Calculated properties

4H-SiC (space group P63mc, #186), Ti–Cl complex (Ti(Si)–Cl(C))
functional: DFT-HSE06
net magnetic moment of the defect with charge +3: 0 Bohr magnetons
net magnetic moment of the defect with charge +2: 1 Bohr magnetons

BaAgScSe3 (space group P21/m, #11)
functional: r2SCAN+SOC
valence-band spin splitting Δ_v: 0.00 meV
linear-in-k valence-band spin-splitting parameter: 0.00 eV Å
energy separation of the spin-split conduction bands: 0.00 meV
spin-splitting strength α in the conduction band: 0.00 eV Å

NaGdP4O12 (space group P21/c, #14)
functional: DFT-r2SCAN
net magnetization: 0.4 μ_B/atom

ordered CaGa2Sn0.5Ge0.5 (space group Cmmm, #65)
functional: DFT-PBEsol
electronic DOS in a window of about ±0.4 eV centered on the Fermi energy: 0.425 states/eV per atom

La2Pt3AgSi4 (space group P-4m2, #115), neutral Si vacancy defect (site 2 of 3), relative to the pure elements, supercell of 40 atoms
functional: r2SCAN+SOC
remark: doubtful: it includes the strain energy of another functional's geometry
formation energy: 1.8 eV

Pt2GeSi (space group Cm)
functional: DFT-HSE06
remark: doubtful: it includes the strain energy of another functional's geometry
formation energy: -0.6 eV per atom

BiIrSe (space group P213)
functional: DFT-r2SCAN
rate of change of the band gap with pressure: 17.6 meV/GPa
calculated ∂E_g/∂(ln V): -2.26 eV
calculated slope of the minimum direct gap vs. ln(V/V_0): -1.27 eV
bulk modulus: 128 GPa

Cs3BAs2 (space group C2/c, #15)
functional: r2SCAN+rVV10
F_vib including zero-point energy at 50 K: 26 meV atom⁻¹
F_vib including zero-point energy at 100 K: 16 meV atom⁻¹
F_vib including zero-point energy at 200 K: -18 meV atom⁻¹
F_vib including zero-point energy at 298 K: -63 meV atom⁻¹
F_vib including zero-point energy at 600 K: -242 meV atom⁻¹
F_vib including zero-point energy at 1000 K: -538 meV atom⁻¹

EuY3S6 (space group P21/m, #11), Mössbauer signal from 151Eu nuclei
functional: DFT-r2SCAN
Eu isomer shift relative to EuF3: -5.1 mm/s

Rb2PdHg2Cl8 (space group C2/m, #12), [010]–[001] shear strain: +2.25%
functional: DFT-r2SCAN
static relative permittivity: 8

LaMgAuGa2 (space group Imm2, #44)
functional: DFT-r2SCAN
(ρλ)_max (worst transport axis): 19.8 ×10⁻¹⁶ Ω m²

ZnNi4O5 (space group Immm, #71), at 600 kelvin
functional: r2SCAN+U
κ_lat: 10 W m-1 K-1
k_L (no isotope scattering): 10 W m-1 K-1
lattice thermal conductivity κ_L for 100 nm grains: 5.9 W m-1 K-1
lattice thermal diffusivity α_L: 2.4 mm²/s
isochoric volumetric heat capacity: 4.24 MJ/(m³ K)
heat-capacity-weighted anharmonic phonon linewidth as a percentage of frequency: 5.1

Zr4O (space group R-3, #148)
functional: DFT-r2SCAN
volume-normalized absorption cross section of a small nanosphere in water (400–700 nm): 13 μm²/μm³
volume-normalized absorption cross section of a small nanosphere in water (700–1350 nm): 4.1 μm²/μm³

K2ReOCl5 (space group Pnma), (100) surface, ending in half a plane of Cl over Cl
functional: r2SCAN+rVV10
surface energy per unit area: 0.2 J/m^2

wolframite-type NiMoO4, -3% isotropic strain within the (001) plane
functional: LDA+U
net magnetization: 0.3 μ_B/atom

Na4PbSi2Te6 (space group C2, #5)
functional: r2SCAN+rVV10
valence-band separation E_v1 − E_v2: 0.37 eV

glassy Y0.63Sc0.21Zr0.09Hf0.07O1.58
functional: r2SCAN+rVV10
remark: a learned potential made the glass; this method failed its lab check; its conductivities tend to be low
Allen-Feldman thermal conductivity at 300 K: 0.946 W m-1 K-1
α(300 K): 0.395 mm²/s

Cu2ZnGeS2Se2 (space group Fmm2)
functional: DFT-PBEsol
minimum optical phonon frequency ω_min at the Γ point (imaginary modes negative): 66.02 cm^-1

PuOSe (space group P4/nmm)
functional: DFT-r2SCAN
principal EFG component V_zz at the O site: -0.45 ×10²¹ V/m²
electric field gradient asymmetry η at the oxygen nucleus: 0.84
magnitude of C_Q(O): 0.277 MHz
frequency of the uppermost O NQR line: 0.075 MHz
principal EFG component V_zz at the Se site: -5.19 ×10²¹ V/m²
electric field gradient asymmetry η at the selenium nucleus: 0.26

Sn2OF2 (space group C2/m, #12), electron transport
functional: r2SCAN+SOC
S at carrier concentration 1e+18 cm⁻³ and T = 300 K: -480 uV/K
S at carrier concentration 1e+19 cm⁻³ and T = 300 K: -285 uV/K
S at carrier concentration 1e+20 cm⁻³ and T = 300 K: -125 uV/K
S at carrier concentration 1e+21 cm⁻³ and T = 300 K: -56 uV/K

CuAu-ordered Ga2SbAs (space group P-4m2), Ga vacancy, in the growth that favours it most
functional: r2SCAN+rVV10 with HSE06 band edges
remark: further charges may be stable
ΔE_f(q = +1) with the Fermi energy at the VBM: 1.98 eV
ΔE_f(q = -1) with the Fermi energy at the VBM: 2.05 eV
ΔE_f(q = -2) with the Fermi energy at the VBM: 2.53 eV
ΔE_f(q = -3) with the Fermi energy at the VBM: 3.40 eV

melt-quenched amorphous W0.63Ti0.19Al0.18
functional: DFT-r2SCAN
remark: a learned potential made the glass; some cells are partly ordered
300 K resistivity by the Kubo-Greenwood (KG) method: 163 μΩ cm

Sc2ZnIn (space group Fm-3m)
functional: DFT-r2SCAN
volume-normalized absorption cross section of a small nanosphere in water (400–700 nm): 16 μm²/μm³
volume-normalized absorption cross section of a small nanosphere in water (700–1350 nm): 3.9 μm²/μm³

ordered K0.5Na0.5NbO3 (space group Pm, #6)
functional: DFT-r2SCAN
electron density-of-states effective mass: 0.73 mₑ
effective DOS N_c (T = 300 K): 1.6e+19 cm⁻³
CB1–CB2 separation: 0.44 eV
hole effective mass: 1.7 mₑ
hole density-of-states effective mass: 3.9 mₑ
effective density of states in the valence band at 300 K: 2e+20 cm⁻³

Zn4Ta2O9 (space group P-3c1, #165), at 300 kelvin
functional: DFT-r2SCAN
phonon frequency below which 50% of the heat is carried: 57 cm^-1
phonon frequency below which 90% of the heat is carried: 208 cm^-1

SrRuO3 (space group C2221, #20), (001) face, top layer half a layer of SrO, then O and Ru
functional: DFT-r2SCAN
Ru magnetic moment (topmost sites, within atomic spheres): 1.14 Bohr magnetons

glassy O0.6667Ti0.3333, F in an interstitial position, mean of the individual site values
functional: DFT-HSE06
remark: this method failed its lab check; a learned potential made the glass; the carrier often lies away from the defect
ε(-/0) − E_v: 1.12 eV
E_c − ε(-/0): 3.12 eV

Al2ScSn (space group P4/mmm, #123)
functional: DFT (LDA)
minimum optical phonon frequency ω_min at the Γ point (imaginary modes negative): 136.3 cm^-1

MgZnTe2 (space group I-42d, #122)
functional: DFT-HSE06
optical dielectric constant: 6.03
refractive index: 2.46
optical anisotropy Δn: 0.011
normal-incidence reflectance below the band gap: 0.178
α_el: 18.4 Å³ per formula unit

La3CO2 (space group P-3m1)
functional: DFT-r2SCAN
reflectance trough wavelength: 480 nm
reflectivity at the dip: 16 %

BaGa(BO3)F2 (space group P63/m), Ga vacancy
functional: r2SCAN with HSE06 band edges
ε(2+/3+) − E_v: 0.00 eV
E_c − ε(2+/3+): 7.21 eV
ε(+/2+) − E_v: 0.96 eV
E_c − ε(+/2+): 6.25 eV
ε(0/+) − E_v: 0.97 eV
E_c − ε(0/+): 6.24 eV

amorphous Al2O3, interstitial Pt, mean over sites
functional: DFT-HSE06
remark: this method failed its lab check; a learned potential made the glass
ε(2+/3+) − E_v: 0.22 eV
E_c − ε(2+/3+): 5.25 eV
ε(+/2+) − E_v: 2.26 eV
E_c − ε(+/2+): 3.20 eV
ε(0/+) − E_v: 2.20 eV
E_c − ε(0/+): 3.26 eV